Computed values

formula, symmetry, method, remark, result
Ta2Fe, "I4/mmm, #139", r²SCAN, -, magnetic moment 0.83 μB per formula unit
FePd, "R-3m, #166", AM05, -, total magnetic moment per formula unit 3.25 μB
La2Ni12Zn5, R32, r²SCAN, -, net moment per formula unit 0.00 μB
CaThV2O8, "C2/c, #15", r²SCAN+U, -, total spin moment per formula unit 0.00 μB
K6Tl3Hg10VS20, "C2, #5", r²SCAN+rVV10, -, magnetic moment 0.00 μB per formula unit
Co2AlGe, "Fm-3m, #225", DFT-LDA, -, net moment 1.02 μB/formula unit
CrTe, "R-3m, #166", r²SCAN, -, magnetic moment per formula unit 4.0 μB
Mn3Pt5, "Cmmm, #65", r²SCAN, -, total spin moment 4.33 μB/formula unit
Mg3HgO2F4, "Cmcm, #63", HSE, -, magnetic moment 0.00 μB/formula unit
Ba5Sn2O9, "I4/mmm, #139", r²SCAN, -, M_tot 0.00 μB per formula unit
Sr2IrO4, "I4/mmm, #139", HSE, -, magnetic moment 1.00 μB/formula unit
TlTiVO5, Pnma, r²SCAN+U, -, total magnetic moment per formula unit 0.00 μB
Nd4O4S3, Amm2, r²SCAN+rVV10, 4f moments left out, total magnetic moment per formula unit 0.00 μB
MgAlSi, "Pnma, #62", GGA-PBEsol, -, net magnetic moment per f.u. 0.00 Bohr magnetons
ZrTiN2, "R-3m, #166", GGA-PBEsol, -, magnetic moment 0.00 μB/formula unit
orthorhombic CsAgCl2, -, optB86b-vdW, -, total spin moment 0.00 μB/formula unit
MnGaP2O8, "C2, #5", GGA-PBEsol, another spin order may be lower, magnetic moment 4.00 μB/formula unit
AlSiSe3, "P-31m, #162", r²SCAN, -, magnetic moment 0.00 μB/formula unit
Fe2BC, P-6m2, GGA-PBEsol, -, magnetic moment per formula unit 0.21 μB
LiScIrH6, "F-43m, #216", r²SCAN, -, net magnetic moment 0.00 μB per formula unit
Fe5Cr(PO4)6, "P1, #1", r²SCAN+U, -, magnetic moment per formula unit 0.00 μB
Ti6CoRh, Pm-3, GGA-PBE, -, magnetic moment 0.00 μB per formula unit
Co4Cr4Ge7, "I4/mmm, #139", GGA-PBE, another spin order may be lower, net magnetic moment 10.99 μB/formula unit
AuSiF6, P-1, r²SCAN, -, magnetic moment per formula unit 0.00 μB
TiFe6Ge6, "P6/mmm, #191", r²SCAN, -, total spin moment 0.00 μB per formula unit
CoRu3Si4, "Pm, #6", DFT-LDA, -, magnetic moment 0.36 μB/formula unit
Y2ZnGe2, "C2/m, #12", r²SCAN, -, total magnetic moment 0.00 μB/formula unit
Rb3KBa2Cu2, "P3m1, #156", r²SCAN, -, magnetic moment 0.00 μB/formula unit
Y3Co2Ni, "P4/mmm, #123", DFT-LDA, -, total magnetic moment 1.06 μB/formula unit
MgAl4V3O4(BO3)4, "Pm, #6", r²SCAN+U, -, magnetic moment 0.00 μB per formula unit
Cs2UHfTe6, "Fm-3m, #225", r²SCAN+rVV10, -, M_tot 0.00 μB per formula unit
Co7GeSi, P3m1, SCAN, another spin order may be lower, magnetic moment 10.67 μB/formula unit